| formula | symmetry | theory | unit-cell volume [Å³] | number of formula units Z |
|---|---|---|---|---|
| ZrPt2Zn3 | P6/mmm, hexagonal | DFT (r2SCAN) | 96.06 | 1 |